Within r2SCAN meta-GGA, Mg5AgAu3 (space group P63/mcm) is found to have a DOS at the Fermi level (SOC included) of 0.26 per eV per atom.

Within r2SCAN+rVV10, ordered RuTe<sub>1.5</sub>Se<sub>0.5</sub> (space group No. 6) is found to have a DOS at the Fermi level (SOC included) of 0.22 per eV per atom.

NbIrIn (space group No. 189) was studied in r2SCAN meta-GGA, where its DOS at the Fermi level (SOC included) equals 0.42 per eV per atom.

Within r2SCAN meta-GGA, La2RhIr (space group P21/m) is found to have a DOS at the Fermi level (SOC included) of 0.32 per eV per atom and a cohesion energy calculated with SO coupling of 5.58 eV/atom.

Within r2SCAN meta-GGA, HfZrMoAu (space group No. 99) is found to have a DOS at the Fermi level (SOC included) of 0.74 per eV per atom.

Ti4C2SbTe (space group P-6m2) was studied in r2SCAN meta-GGA, where its DOS at the Fermi level (SOC included) equals 0.52 per eV per atom.

ordered TiPtCuIn<sub>0.5</sub>Al<sub>0.5</sub> (space group No. 115) was studied in r2SCAN meta-GGA, where its DOS at the Fermi level (SOC included) equals 0.41 per eV per atom.

LaNi<sub>2</sub>Sn (space group No. 62) was studied in r2SCAN meta-GGA, where its DOS at the Fermi level (SOC included) equals 0.38 per eV per atom.

Within r2SCAN meta-GGA, Zr<sub>2</sub>Ir<sub>12</sub>Si<sub>7</sub> (space group No. 147) is found to have a DOS at the Fermi level (SOC included) of 0.16 per eV per atom and a cohesion energy calculated with SO coupling of 6.55 eV/atom.

Within r2SCAN meta-GGA, WPd<sub>2</sub>Au (space group No. 166) is found to have a DOS at the Fermi level (SOC included) of 0.86 per eV per atom.

Within r2SCAN meta-GGA, La<sub>2</sub>NiNpS<sub>5</sub> (space group No. 36) is found to have a DOS at the Fermi level (SOC included) of 0.37 per eV per atom.

Nb<sub>12</sub>Au<sub>3</sub>Al (space group No. 47) was studied in r2SCAN meta-GGA, where its DOS at the Fermi level (SOC included) equals 1.37 per eV per atom.

Within r2SCAN+U, Ac<sub>3</sub>CuMn<sub>2</sub>O<sub>9</sub> (space group No. 164) is found to have a DOS at the Fermi level (SOC included) of 0.06 per eV per atom.

Within r2SCAN+rVV10, La<sub>2</sub>Au<sub>2</sub>Bi (space group No. 127) is found to have a DOS at the Fermi level (SOC included) of 0.46 per eV per atom.

Within r2SCAN meta-GGA, Hf<sub>2</sub>CoAl<sub>3</sub> (space group No. 194) is found to have a DOS at the Fermi level (SOC included) of 0.51 per eV per atom and a cohesion energy calculated with SO coupling of 5.10 eV/atom.

Tl<sub>2</sub>Ba<sub>2</sub>AgO<sub>6</sub> (space group No. 12) was studied in r2SCAN meta-GGA, where its DOS at the Fermi level (SOC included) equals 0.13 per eV per atom.